First-principles data

According to SevenNet-0 (machine-learned potential), BaMgFeH6 (F-43m, #216) has a conventional cell volume of 388.4 Å³ and a number of atoms in the cell of 36.
At the r²SCAN+U level, CoScVO4 (Imma, #74) shows a volume of the unit cell (28 atoms) of 315.8 Å³.
According to r²SCAN+U, Cu3O4 (P21, #4) has a unit cell volume of 153.9 Å³, a number of atoms in the cell of 14 and a volume per atom of 10.99 Å³.
According to PET-OMat-S (machine-learned potential), Mn2CoAgSb2 (R3m, #160) has a unit cell volume (hexagonal axes) of 346.4 Å³ and a number of formula units Z of 3.
According to r²SCAN+rVV10, Zr3GeTe3 (R3m, #160) has a volume of the unit cell (hexagonal axes) of 544.5 Å³ and a number of atoms in the cell of 21.
At the DFT-r2SCAN level, FrAgSnCl5F (P1) shows a unit-cell volume (9 atoms) of 284.7 Å³.
At the DFT-PBEsol level, TmAu3 (Pmmn, #59) shows a unit cell volume (8 atoms) of 148.8 Å³.
According to SevenNet-l3i5 (machine-learned potential), NbMnCo3Cu3 (P-4m2) has a cell volume V (Z = 1) of 97.20 Å³ and a volume per atom of 12.15 Å³.
According to PET-MAD-S 1.6 (machine-learned potential), BaPAs (P21/m, #11) has a volume of the unit cell (6 atoms) of 166.5 Å³.
At the r²SCAN+U level, HTB-FeF3 (Cmcm) shows a unit cell volume (Z = 12) of 713.8 Å³.
According to N12, Ni6AuAg3In2 (P3m1) has a cell volume (12 atoms) of 188.1 Å³ and a volume per atom of 15.67 Å³.
According to DFT-PBEsol, Cr3Hf2Ta3C8 (P2/m, #10) has a volume of the unit cell (Z = 1) of 165.0 Å³ and a volume per atom of 10.31 Å³.
According to PET-OMat-S (machine-learned potential), TiPdGe (P-62m, #189) has a unit cell volume of 142.7 Å³ and a number of atoms in the cell of 9.
According to DFT-r2SCAN, tribarium diantimonide (Ba3Sb2) (P-3m1, #164) has a volume of the conventional unit cell of 224.5 Å³ and a number of formula units Z of 1.
According to DFT-r2SCAN, ZnCd5S2Te4 (P3m1, #156) has a unit cell volume (12 atoms) of 368.4 Å³ and a volume per atom of 30.70 Å³.
At the DFT-r2SCAN level, Sn3SiSSe7 (P1, #1) shows a conventional cell volume of 367.7 Å³ and a number of atoms in the cell of 12.
At the DFT-PBE level, GeSiCSn (P3m1, #156) shows a conventional cell volume of 77.56 Å³, a number of formula units Z of 1 and a volume per atom of 19.39 Å³.
According to PET-OMat-S (machine-learned potential), NiTi2S4 (C2/m, #12) has a unit cell volume of 224.4 Å³ and a number of atoms in the cell of 14.
According to DFT-r2SCAN, aluminum niobate (AlNbO4) (C2/c, #15) has a unit-cell volume of 227.2 Å³, a number of formula units Z of 4 and a volume per atom of 9.465 Å³.
According to r²SCAN+rVV10, KLiHg2I6 (R-3) has a conventional cell volume (hexagonal axes) of 1193 Å³, a number of formula units Z of 3 and a volume per atom of 39.78 Å³.
At the SevenNet-0 (machine-learned potential) level, xanthoconite (silver thioarsenite) shows a conventional cell volume (56 atoms) of 1276 Å³.
At the MACE-MPA-0 (machine-learned potential) level, Ta2NbWCo2 (Fmm2, #42) shows a cell volume V of 365.1 Å³ and a number of atoms in the cell of 24.
At the DFT-r2SCAN level, Ba3Au4In4 (Immm, #71) shows a volume of the conventional unit cell of 602.6 Å³, a number of atoms in the cell of 22 and a volume per atom of 27.39 Å³.
At the DFT-r2SCAN level, YIr3 (C2/m, #12) shows a volume of the conventional unit cell (Z = 6) of 420.8 Å³.
According to DFT-PBEsol, L12 CrPt3 has a unit-cell volume of 57.51 Å³, a number of atoms in the cell of 4 and a volume per atom of 14.38 Å³.
According to PET-OMat-S (machine-learned potential), Cs2AgCoF6 (Fm-3m, #225) has a unit-cell volume of 704.5 Å³ and a number of formula units Z of 4.
At the DFT-r2SCAN level, Hf3Ti2NbCoSb2 (Amm2) shows a unit-cell volume (18 atoms) of 342.7 Å³.
At the vdW-DF2 level, Pb2HgZnSe4 (Pmmm) shows a conventional cell volume of 236.0 Å³ and a number of formula units Z of 1.
At the DFT-r2SCAN level, CoPd5Te4 (C2) shows a unit-cell volume (20 atoms) of 420.6 Å³ and a volume per atom of 21.03 Å³.
According to SG4, Y3Pd2Zn (P4/mmm, #123) has a unit cell volume of 126.8 Å³ and a number of atoms in the cell of 6.
According to DFT-PBEsol, CdZnS2 (P3m1, #156) has a unit cell volume of 263.2 Å³ and a number of formula units Z of 3.
At the RPBE level, orthorhombic germanium monosulfide (Pnma, #62) (remark: it relaxed far from the starting structure) shows a unit cell volume (Z = 4) of 270.1 Å³ and a volume per atom of 33.76 Å³.